{"compound": "Cu₃S₂", "space_group": "P4̄2₁m", "method": "r2SCAN with spin–orbit coupling", "μ₀M_spin [T]": 0.09}
{"compound": "Fe2Rh5ZnB2", "space_group": "P4/mbm", "method": "r2SCAN with spin–orbit coupling", "μ₀M_spin [T]": 0.84}
{"compound": "tetragonal Mn3Ge", "space_group": "I4/mmm", "method": "r2SCAN with spin–orbit coupling", "μ₀M_spin [T]": 0.27, "experiment": "saturation magnetisation = 0.09 T (D0_22, 298 K)"}
{"compound": "Co₃Ga", "space_group": "Pmmn", "method": "r2SCAN with spin–orbit coupling", "μ₀M_spin [T]": 1.24}